Simulation summary

Calculations on Ca(AsF6)2 (P-4m2) with G0W0@r2SCAN yield a theoretical G0W0 band gap of 11.17 eV. With G0W0@r2SCAN, we obtain for O$_7$Pr$_2$Sn$_2$ (Fd$\bar{3}$m) (remark: 4f levels left out) a theoretical G0W0 band gap of 4.99 eV.